Computed values

Task: estimate the r2SCAN result for Yb₂AlSbO₆ (I4/m).
Answer: energy above hull 263 meV/atom, cohesive energy 5.42 eV/atom, states at Fermi level 0.70 per eV per atom, unenhanced Sommerfeld coefficient 16.4 mJ/(mol K²), density 8.64 g/cm³ and formation energy with spin-orbit coupling -2.687 eV/atom

Q: What does r2SCAN give for Mg₂Ir₂In (P4/mbm)?
A: The energy above hull is 79 meV/atom, the cohesive energy is 4.34 eV/atom, the states at Fermi level is 0.18 per eV per atom, the unenhanced Sommerfeld coefficient is 2.10 mJ/(mol K²), the density is 9.95 g/cm³ and the formation energy with spin-orbit coupling is -0.304 eV/atom.

Q: What does r2SCAN give for Ti₄CrZn₃ (P4/mmm)?
A: The energy above hull is 28 meV/atom, the cohesive energy is 3.50 eV/atom, the states at Fermi level is 0.51 per eV per atom, the unenhanced Sommerfeld coefficient is 9.52 mJ/(mol K²) and the density is 6.01 g/cm³.

Task: estimate the r2SCAN result for Nb₁₂Rh₃Ir (Pmmm).
Answer: energy above hull 0.0 meV/atom, cohesive energy 6.65 eV/atom, states at Fermi level 0.55 per eV per atom, unenhanced Sommerfeld coefficient 20.8 mJ/(mol K²), density 9.83 g/cm³ and formation energy with spin-orbit coupling -0.362 eV/atom

Q: What does PBEsol+DMFT give for NbPt₃ (P4/mmm)?
A: The electronic heat capacity coefficient γ is 7.836 mJ/(mol K²).

Q: What does PBEsol+DMFT give for Y₂CoNi₄Si₃ (P4̄m2) (at 6 gigapascals)?
A: The electronic heat capacity coefficient γ is 37.98 mJ/(mol K²).

Task: estimate the r2SCAN result for YAuZnIn (F-43m).
Answer: energy above hull 95 meV/atom, cohesive energy 3.43 eV/atom, states at Fermi level 0.27 per eV per atom, unenhanced Sommerfeld coefficient 2.60 mJ/(mol K²), density 9.50 g/cm³ and formation energy with spin-orbit coupling -0.589 eV/atom

Q: What does PBEsol+DMFT give for Cs₂NiRhS₄ (P2/c)?
A: The electronic heat capacity coefficient γ is 34.952 mJ/(mol K²).

Task: estimate the PBEsol+DMFT result for Ti2Fe2RhNiAl2 (P-4m2).
Answer: electronic heat capacity coefficient γ 13.056 mJ/(mol K²)

Task: estimate the r2SCAN result for MgMn2Au8 (C2/m).
Answer: energy above hull 20 meV/atom, cohesive energy 3.53 eV/atom, states at Fermi level 0.29 per eV per atom, unenhanced Sommerfeld coefficient 7.5 mJ/(mol K²), density 15.14 g/cm³ and formation energy with spin-orbit coupling -0.307 eV/atom

Q: What does r2SCAN give for Hf₃TiCN₃ (Pmmm)?
A: The lowest optical phonon at the zone centre (negative if imaginary) is 120.1 cm⁻¹, the mean linear thermal expansion coefficient at 300 K is 6.653 10⁻⁶/K, the mean Grüneisen parameter at 300 K is 1.922, the heat capacity at constant pressure at 300 K is 157.84 J/(mol K) and the entropy at 298.15 K is 163.20 J/(mol K).

Task: estimate the r2SCAN result for CaCuSi (I4₁md).
Answer: energy above hull 11 meV/atom, cohesive energy 3.97 eV/atom, states at Fermi level 0.34 per eV per atom, unenhanced Sommerfeld coefficient 2.43 mJ/(mol K²) and density 3.69 g/cm³